Sc3Nb in Pmm2, No. 25 by DFT (r2SCAN) => second-order elastic constant C11 138 GPa, second-order elastic constant C12 43.9 GPa, second-order elastic constant C13 52.9 GPa, second-order elastic constant C22 129 GPa, second-order elastic constant C23 56.8 GPa, second-order elastic constant C33 127 GPa
LaIrSn2 in Cmcm, No. 63 by DFT (r2SCAN) => second-order elastic constant C11 178 GPa, second-order elastic constant C12 62.2 GPa, second-order elastic constant C13 106 GPa, second-order elastic constant C22 112 GPa, second-order elastic constant C23 60.5 GPa, second-order elastic constant C33 139 GPa
VPt9In2 in P4/mmm, No. 123 by DFT (r2SCAN) => second-order elastic constant C11 314 GPa, second-order elastic constant C12 191 GPa, second-order elastic constant C13 188 GPa, second-order elastic constant C33 306 GPa, second-order elastic constant C44 90.5 GPa, second-order elastic constant C66 99.3 GPa
TiFe6Al in P4/mmm, No. 123 by DFT (r2SCAN) (remark: elastically unstable) => second-order elastic constant C11 168 GPa, second-order elastic constant C12 212 GPa, second-order elastic constant C13 112 GPa, second-order elastic constant C33 254 GPa, second-order elastic constant C44 61.8 GPa, second-order elastic constant C66 166 GPa
Ba2Mg6Zn in C2/m, No. 12 by DFT (r2SCAN) => second-order elastic constant C11 44.8 GPa, second-order elastic constant C12 17.6 GPa, second-order elastic constant C13 19.0 GPa, second-order elastic constant C22 33.6 GPa, second-order elastic constant C23 21.9 GPa, second-order elastic constant C33 40.8 GPa
Rh3Si in I4/mcm by DFT (r2SCAN) => second-order elastic constant C11 353 GPa, second-order elastic constant C12 170 GPa, second-order elastic constant C13 205 GPa, second-order elastic constant C33 419 GPa, second-order elastic constant C44 79.6 GPa, second-order elastic constant C66 107 GPa
Ni2PtF8 in C2/m by r2SCAN+U => second-order elastic constant C46 -5.0 GPa
Cs8Au3Br4 in C2/m, No. 12 by r2SCAN+rVV10 => second-order elastic constant C11 26.5 GPa, second-order elastic constant C12 2.8 GPa, second-order elastic constant C13 3.1 GPa, second-order elastic constant C22 26.2 GPa, second-order elastic constant C23 3.5 GPa, second-order elastic constant C33 25.6 GPa
SrNi2Si2N in I4/mmm by DFT (r2SCAN) => second-order elastic constant C11 176 GPa, second-order elastic constant C12 88.1 GPa, second-order elastic constant C13 108 GPa, second-order elastic constant C33 297 GPa, second-order elastic constant C44 68.8 GPa, second-order elastic constant C66 63.1 GPa
V6AuGe in Pm-3, No. 200 by DFT (r2SCAN) => second-order elastic constant C11 281 GPa, second-order elastic constant C12 80.5 GPa, second-order elastic constant C44 75.5 GPa
CrZrO4 in P1, No. 1 by r2SCAN+U => second-order elastic constant C44 90.3 GPa, second-order elastic constant C55 62.5 GPa, second-order elastic constant C66 110 GPa, second-order elastic constant C14 0.9 GPa, second-order elastic constant C15 4.9 GPa, second-order elastic constant C16 1.1 GPa
LaIrSn in P-62m, No. 189 by DFT (r2SCAN) => second-order elastic constant C11 152 GPa, second-order elastic constant C12 89.4 GPa, second-order elastic constant C13 87.2 GPa, second-order elastic constant C33 183 GPa, second-order elastic constant C44 48.9 GPa
Zr2Cu in I4/mmm by DFT (r2SCAN) => second-order elastic constant C11 186 GPa, second-order elastic constant C12 65.3 GPa, second-order elastic constant C13 92.5 GPa, second-order elastic constant C33 155 GPa, second-order elastic constant C44 64.2 GPa, second-order elastic constant C66 32.8 GPa
ordered ScZrSb0.5As0.5 in I4mm, No. 107 by DFT (r2SCAN) => second-order elastic constant C11 126 GPa, second-order elastic constant C12 81.9 GPa, second-order elastic constant C13 56.4 GPa, second-order elastic constant C33 199 GPa, second-order elastic constant C44 52.4 GPa, second-order elastic constant C66 59.9 GPa
ordered Rh2ZnSn0.5Si0.5 in P4/mmm, No. 123 by DFT (r2SCAN) => second-order elastic constant C11 305 GPa, second-order elastic constant C12 150 GPa, second-order elastic constant C13 175 GPa, second-order elastic constant C33 257 GPa, second-order elastic constant C44 94.3 GPa, second-order elastic constant C66 117 GPa
C3H5CuIN3S in P21/c, No. 14 by r2SCAN+rVV10 => second-order elastic constant C46 -0.5 GPa